Simulation summary

orthorhombic NbWPd₂ (space group Pmmm) by r2SCAN => volume of the unit cell (4 atoms) 62.30 Å³
cubic Th₃Ni₃Sn₄ (space group I4̄3d) by r2SCAN => unit cell volume (Z = 4) 902.0 Å³
Cd3HgZn3Se7 (space group R3m) by r2SCAN => volume of the unit cell (hexagonal axes) 1102 Å³, number of formula units Z 3, volume per atom 26.24 Å³
PdHf2Te2 (space group I4/mmm) by r²SCAN+rVV10 => cell volume V 231.8 Å³, number of formula units Z 2
orthorhombic Hf₃NbSn₂ (space group Amm2) by TM => unit cell volume (Z = 2) 246.4 Å³
orthorhombic HgZn₄Te₅ (space group Imm2) by Stillinger-Weber (force field) => conventional cell volume 587.4 Å³, number of formula units Z 2, volume per atom 29.37 Å³
tetragonal MnCoFe₃Ni₃ (space group I4mm) by PBEsol => conventional cell volume (Z = 4) 344.8 Å³
BiO2 (space group C2/c) by r2SCAN => conventional cell volume (24 atoms) 343.0 Å³
monoclinic Ir₂SbAsS₂ (space group P2₁) by PET-OMat-S (machine-learned potential) => unit-cell volume (12 atoms) 214.3 Å³
Al5Sb2As3 (space group Cm) by r2SCAN => volume of the unit cell (20 atoms) 506.9 Å³
tetragonal Tl₂MnGeSe₄ (space group I4̄2m) by r²SCAN+rVV10 => unit cell volume (Z = 2) 420.0 Å³
cubic Ag (space group Fm3̄m) by PBEsol => unit cell volume 66.63 Å³, number of atoms in the cell 4
Li8TaNb7O24 (space group R3) by r2SCAN => cell volume (hexagonal axes) 1337 Å³, number of formula units Z 3
tetragonal Ba₂InO₃F (space group P4/nmm) by HISS => unit-cell volume 239.3 Å³, number of atoms in the cell 14
hexagonal Pb₂SeTe (space group P6̄m2) by LDA => cell volume V 446.5 Å³, number of formula units Z 3
CdZnGe2P4 (space group I-4) by r2SCAN => unit cell volume 338.6 Å³, number of atoms in the cell 16